{"formula": "Sr4Cd", "sg": "Pm-3m", "xc": "r2SCAN meta-GGA", "volume of the unit cell (Z = 1) [Å³]": 268.5}